Computed values

Task: estimate the r²SCAN+rVV10 result for C2H2O4Pb (space group P2_12_12_1).
Answer: isochoric molar heat capacity at 50 K 40.5 J/(mol K), isochoric molar heat capacity at 100 K 81.9 J/(mol K), isochoric molar heat capacity at 200 K 113.4 J/(mol K), isochoric molar heat capacity at 298 K 128.7 J/(mol K), isochoric molar heat capacity at 600 K 165.6 J/(mol K) and isochoric molar heat capacity at 1000 K 192.6 J/(mol K)

Q: What does r²SCAN give for PtCs2F6 (space group P-3m1)?
A: The isochoric molar heat capacity at 50 K is 75.6 J/(mol K), the isochoric molar heat capacity at 100 K is 123.3 J/(mol K), the isochoric molar heat capacity at 200 K is 171.0 J/(mol K), the isochoric molar heat capacity at 298 K is 193.5 J/(mol K), the isochoric molar heat capacity at 600 K is 215.1 J/(mol K) and the isochoric molar heat capacity at 1000 K is 221.4 J/(mol K).

Task: estimate the r²SCAN+U result for CrMnCoO4 (space group P4_122).
Answer: isochoric molar heat capacity at 50 K 9.8 J/(mol K), isochoric molar heat capacity at 100 K 37.1 J/(mol K), isochoric molar heat capacity at 200 K 92.4 J/(mol K), isochoric molar heat capacity at 298 K 126.0 J/(mol K), isochoric molar heat capacity at 600 K 159.6 J/(mol K) and isochoric molar heat capacity at 1000 K 168.7 J/(mol K)

Q: What does r²SCAN give for RhMgF6 (space group R-3)?
A: The isochoric molar heat capacity at 50 K is 25.6 J/(mol K), the isochoric molar heat capacity at 100 K is 72.0 J/(mol K), the isochoric molar heat capacity at 200 K is 133.6 J/(mol K), the isochoric molar heat capacity at 298 K is 161.6 J/(mol K), the isochoric molar heat capacity at 600 K is 188.8 J/(mol K) and the isochoric molar heat capacity at 1000 K is 195.2 J/(mol K).

Task: estimate the r²SCAN result for NiAs-type CrSe (space group P63/mmc).
Answer: isochoric molar heat capacity at 50 K 16.6 J/(mol K), isochoric molar heat capacity at 100 K 35.2 J/(mol K), isochoric molar heat capacity at 200 K 45.4 J/(mol K), isochoric molar heat capacity at 298 K 47.8 J/(mol K), isochoric molar heat capacity at 600 K 49.4 J/(mol K) and isochoric molar heat capacity at 1000 K 49.6 J/(mol K)

Q: What does r²SCAN+rVV10 give for tetragonal BiOI (space group P4/nmm)?
A: The isochoric molar heat capacity at 50 K is 32.1 J/(mol K), the isochoric molar heat capacity at 100 K is 48.3 J/(mol K), the isochoric molar heat capacity at 200 K is 63.0 J/(mol K), the isochoric molar heat capacity at 298 K is 68.7 J/(mol K), the isochoric molar heat capacity at 600 K is 73.2 J/(mol K) and the isochoric molar heat capacity at 1000 K is 74.1 J/(mol K).

Task: estimate the r²SCAN result for ZnCd2MgO4 (space group Imma).
Answer: isochoric molar heat capacity at 50 K 28.8 J/(mol K), isochoric molar heat capacity at 100 K 80.0 J/(mol K), isochoric molar heat capacity at 200 K 144.0 J/(mol K), isochoric molar heat capacity at 298 K 169.6 J/(mol K), isochoric molar heat capacity at 600 K 191.2 J/(mol K) and isochoric molar heat capacity at 1000 K 196.8 J/(mol K)

Q: What does r²SCAN+U give for CrAg3F6 (space group R-3c)?
A: The isochoric molar heat capacity at 50 K is 81 J/(mol K), the isochoric molar heat capacity at 100 K is 140 J/(mol K), the isochoric molar heat capacity at 200 K is 198 J/(mol K), the isochoric molar heat capacity at 298 K is 221 J/(mol K), the isochoric molar heat capacity at 600 K is 241 J/(mol K) and the isochoric molar heat capacity at 1000 K is 246 J/(mol K).

Task: estimate the r²SCAN result for Cd2MgS3 (space group Imm2).
Answer: isochoric molar heat capacity at 50 K 43.2 J/(mol K), isochoric molar heat capacity at 100 K 81.6 J/(mol K), isochoric molar heat capacity at 200 K 123.0 J/(mol K), isochoric molar heat capacity at 298 K 136.2 J/(mol K), isochoric molar heat capacity at 600 K 145.8 J/(mol K) and isochoric molar heat capacity at 1000 K 148.2 J/(mol K)

Task: estimate the r²SCAN+U result for NiAgF6 (space group R-3).
Answer: isochoric molar heat capacity at 50 K 30.4 J/(mol K), isochoric molar heat capacity at 100 K 80.8 J/(mol K), isochoric molar heat capacity at 200 K 142.4 J/(mol K), isochoric molar heat capacity at 298 K 168.0 J/(mol K), isochoric molar heat capacity at 600 K 190.4 J/(mol K) and isochoric molar heat capacity at 1000 K 196.0 J/(mol K)

Task: estimate the r²SCAN result for Mg4Ag3F12 (space group Im-3).
Answer: isochoric molar heat capacity at 50 K 86 J/(mol K), isochoric molar heat capacity at 100 K 205 J/(mol K), isochoric molar heat capacity at 200 K 350 J/(mol K), isochoric molar heat capacity at 298 K 408 J/(mol K), isochoric molar heat capacity at 600 K 456 J/(mol K) and isochoric molar heat capacity at 1000 K 467 J/(mol K)

Task: estimate the r²SCAN result for SrGeO3 (space group Pm-3m).
Answer: isochoric molar heat capacity at 50 K 12.0 J/(mol K), isochoric molar heat capacity at 100 K 41.5 J/(mol K), isochoric molar heat capacity at 200 K 80.5 J/(mol K), isochoric molar heat capacity at 298 K 99.0 J/(mol K), isochoric molar heat capacity at 600 K 117.0 J/(mol K) and isochoric molar heat capacity at 1000 K 121.5 J/(mol K)

Task: estimate the r²SCAN result for EuOHBr (space group C2/m).
Answer: isochoric molar heat capacity at 50 K 32.4 J/(mol K), isochoric molar heat capacity at 100 K 51.2 J/(mol K), isochoric molar heat capacity at 200 K 70.4 J/(mol K), isochoric molar heat capacity at 298 K 79.2 J/(mol K), isochoric molar heat capacity at 600 K 88.0 J/(mol K) and isochoric molar heat capacity at 1000 K 91.2 J/(mol K)

Task: estimate the r²SCAN result for Ac6OsO12 (space group R-3).
Answer: isochoric molar heat capacity at 50 K 103 J/(mol K), isochoric molar heat capacity at 100 K 209 J/(mol K), isochoric molar heat capacity at 200 K 342 J/(mol K), isochoric molar heat capacity at 298 K 401 J/(mol K), isochoric molar heat capacity at 600 K 452 J/(mol K) and isochoric molar heat capacity at 1000 K 466 J/(mol K)

Q: What does r²SCAN give for Ag3SeO4F (space group P-43m)?
A: The isochoric molar heat capacity at 50 K is 78.3 J/(mol K), the isochoric molar heat capacity at 100 K is 125.1 J/(mol K), the isochoric molar heat capacity at 200 K is 167.4 J/(mol K), the isochoric molar heat capacity at 298 K is 188.1 J/(mol K), the isochoric molar heat capacity at 600 K is 211.5 J/(mol K) and the isochoric molar heat capacity at 1000 K is 219.6 J/(mol K).

Task: estimate the r²SCAN+rVV10 result for Tl3SbS3 (space group R3m).
Answer: isochoric molar heat capacity at 50 K 95.9 J/(mol K), isochoric molar heat capacity at 100 K 134.4 J/(mol K), isochoric molar heat capacity at 200 K 160.3 J/(mol K), isochoric molar heat capacity at 298 K 167.3 J/(mol K), isochoric molar heat capacity at 600 K 172.9 J/(mol K) and isochoric molar heat capacity at 1000 K 173.6 J/(mol K)

Q: What does r²SCAN give for Na2LiIrO4 (space group P2/m)?
A: The isochoric molar heat capacity at 50 K is 16.8 J/(mol K), the isochoric molar heat capacity at 100 K is 58.4 J/(mol K), the isochoric molar heat capacity at 200 K is 124.0 J/(mol K), the isochoric molar heat capacity at 298 K is 156.0 J/(mol K), the isochoric molar heat capacity at 600 K is 186.4 J/(mol K) and the isochoric molar heat capacity at 1000 K is 194.4 J/(mol K).

Q: What does r²SCAN give for delafossite InAgO2 (space group R-3m)?
A: The isochoric molar heat capacity at 50 K is 23.6 J/(mol K), the isochoric molar heat capacity at 100 K is 42.0 J/(mol K), the isochoric molar heat capacity at 200 K is 68.8 J/(mol K), the isochoric molar heat capacity at 298 K is 82.0 J/(mol K), the isochoric molar heat capacity at 600 K is 94.4 J/(mol K) and the isochoric molar heat capacity at 1000 K is 98.0 J/(mol K).

Task: estimate the r²SCAN+rVV10 result for AlGaMgSe4 (space group I-4).
Answer: isochoric molar heat capacity at 50 K 52.5 J/(mol K), isochoric molar heat capacity at 100 K 100.8 J/(mol K), isochoric molar heat capacity at 200 K 145.6 J/(mol K), isochoric molar heat capacity at 298 K 160.3 J/(mol K), isochoric molar heat capacity at 600 K 170.8 J/(mol K) and isochoric molar heat capacity at 1000 K 172.9 J/(mol K)

Q: What does r²SCAN give for double perovskite ReBa2LiO6?
A: The isochoric molar heat capacity at 50 K is 47 J/(mol K), the isochoric molar heat capacity at 100 K is 101 J/(mol K), the isochoric molar heat capacity at 200 K is 166 J/(mol K), the isochoric molar heat capacity at 298 K is 199 J/(mol K), the isochoric molar heat capacity at 600 K is 234 J/(mol K) and the isochoric molar heat capacity at 1000 K is 243 J/(mol K).

Q: What does r²SCAN give for LaB2O4Cl (space group P-1)?
A: The isochoric molar heat capacity at 50 K is 26.4 J/(mol K), the isochoric molar heat capacity at 100 K is 64.0 J/(mol K), the isochoric molar heat capacity at 200 K is 104.0 J/(mol K), the isochoric molar heat capacity at 298 K is 128.0 J/(mol K), the isochoric molar heat capacity at 600 K is 167.2 J/(mol K) and the isochoric molar heat capacity at 1000 K is 185.6 J/(mol K).

Q: What does r²SCAN give for CuCaF4 (space group I4/mcm)?
A: The isochoric molar heat capacity at 50 K is 21.0 J/(mol K), the isochoric molar heat capacity at 100 K is 61.2 J/(mol K), the isochoric molar heat capacity at 200 K is 108.6 J/(mol K), the isochoric molar heat capacity at 298 K is 127.8 J/(mol K), the isochoric molar heat capacity at 600 K is 143.4 J/(mol K) and the isochoric molar heat capacity at 1000 K is 147.6 J/(mol K).

Task: estimate the r²SCAN+U result for LiFe5O8 (space group P4332).
Answer: isochoric molar heat capacity at 50 K 21 J/(mol K), isochoric molar heat capacity at 100 K 88 J/(mol K), isochoric molar heat capacity at 200 K 204 J/(mol K), isochoric molar heat capacity at 298 K 265 J/(mol K), isochoric molar heat capacity at 600 K 323 J/(mol K) and isochoric molar heat capacity at 1000 K 340 J/(mol K)

Q: What does r²SCAN give for Cu2AgSiF8 (space group P-1)?
A: The isochoric molar heat capacity at 50 K is 70 J/(mol K), the isochoric molar heat capacity at 100 K is 131 J/(mol K), the isochoric molar heat capacity at 200 K is 206 J/(mol K), the isochoric molar heat capacity at 298 K is 245 J/(mol K), the isochoric molar heat capacity at 600 K is 282 J/(mol K) and the isochoric molar heat capacity at 1000 K is 293 J/(mol K).

Task: estimate the r²SCAN+rVV10 result for LiRbSe (space group P4/nmm).
Answer: isochoric molar heat capacity at 50 K 29.4 J/(mol K), isochoric molar heat capacity at 100 K 49.2 J/(mol K), isochoric molar heat capacity at 200 K 64.8 J/(mol K), isochoric molar heat capacity at 298 K 69.9 J/(mol K), isochoric molar heat capacity at 600 K 73.5 J/(mol K) and isochoric molar heat capacity at 1000 K 74.4 J/(mol K)

Q: What does r²SCAN give for Sr2CaO3 (space group Fddd)?
A: The isochoric molar heat capacity at 50 K is 21.6 J/(mol K), the isochoric molar heat capacity at 100 K is 66.6 J/(mol K), the isochoric molar heat capacity at 200 K is 115.2 J/(mol K), the isochoric molar heat capacity at 298 K is 132.0 J/(mol K), the isochoric molar heat capacity at 600 K is 144.6 J/(mol K) and the isochoric molar heat capacity at 1000 K is 147.6 J/(mol K).

Q: What does r²SCAN give for PtPdF6 (space group R-3)?
A: The isochoric molar heat capacity at 50 K is 36.0 J/(mol K), the isochoric molar heat capacity at 100 K is 81.6 J/(mol K), the isochoric molar heat capacity at 200 K is 137.6 J/(mol K), the isochoric molar heat capacity at 298 K is 164.0 J/(mol K), the isochoric molar heat capacity at 600 K is 188.8 J/(mol K) and the isochoric molar heat capacity at 1000 K is 195.2 J/(mol K).

Q: What does r²SCAN+rVV10 give for Cu2MgSnTe4 (space group I-4)?
A: The isochoric molar heat capacity at 50 K is 86.4 J/(mol K), the isochoric molar heat capacity at 100 K is 146.4 J/(mol K), the isochoric molar heat capacity at 200 K is 182.4 J/(mol K), the isochoric molar heat capacity at 298 K is 191.2 J/(mol K), the isochoric molar heat capacity at 600 K is 197.6 J/(mol K) and the isochoric molar heat capacity at 1000 K is 198.4 J/(mol K).

Q: What does r²SCAN give for G-phase Ni16Zr6Ge7?
A: The isochoric molar heat capacity at 50 K is 142 J/(mol K), the isochoric molar heat capacity at 100 K is 415 J/(mol K), the isochoric molar heat capacity at 200 K is 618 J/(mol K), the isochoric molar heat capacity at 298 K is 673 J/(mol K), the isochoric molar heat capacity at 600 K is 710 J/(mol K) and the isochoric molar heat capacity at 1000 K is 719 J/(mol K).

Q: What does r²SCAN give for SnSiO3 (space group P2/c)?
A: The isochoric molar heat capacity at 50 K is 19.5 J/(mol K), the isochoric molar heat capacity at 100 K is 41.0 J/(mol K), the isochoric molar heat capacity at 200 K is 70.0 J/(mol K), the isochoric molar heat capacity at 298 K is 87.0 J/(mol K), the isochoric molar heat capacity at 600 K is 110.5 J/(mol K) and the isochoric molar heat capacity at 1000 K is 119.0 J/(mol K).

Q: What does r²SCAN give for LiInC2N4 (space group Pbcn)?
A: The isochoric molar heat capacity at 50 K is 21.6 J/(mol K), the isochoric molar heat capacity at 100 K is 60.8 J/(mol K), the isochoric molar heat capacity at 200 K is 109.6 J/(mol K), the isochoric molar heat capacity at 298 K is 133.6 J/(mol K), the isochoric molar heat capacity at 600 K is 166.4 J/(mol K) and the isochoric molar heat capacity at 1000 K is 183.2 J/(mol K).

Q: What does r²SCAN give for KPt2S3 (space group R-3m)?
A: The isochoric molar heat capacity at 50 K is 42.6 J/(mol K), the isochoric molar heat capacity at 100 K is 79.8 J/(mol K), the isochoric molar heat capacity at 200 K is 120.6 J/(mol K), the isochoric molar heat capacity at 298 K is 135.0 J/(mol K), the isochoric molar heat capacity at 600 K is 145.8 J/(mol K) and the isochoric molar heat capacity at 1000 K is 148.2 J/(mol K).